[DFT-r2SCAN] lead hydroxyiodide (space group Pnma): frequency of the highest polar LO mode = 3724 cm-1
[HSEsol] chalcopyrite CdSnP2 (space group I-42d), -3% biaxial strain in the (001) plane: calculated VBM–CBM gap = 1.18 eV; vs experimental value: unstrained CdSnP2 (I-42d): band gap = 1.2 eV
[DFT-r2SCAN] InPt7B2 (space group C222): first-neighbor distance r(Pt–B) = 2.12 Å, first-neighbor distance r(Pt–In) = 2.78 Å
[r2SCAN+rVV10 with HSE06 band edges] P63/mmc ScAl3C3(0001) on Pnma LaYO3(110): valence band offset of ScAl3C3 with respect to LaYO3 = 3.95 eV, conduction band offset of ScAl3C3 with respect to LaYO3 = -1.68 eV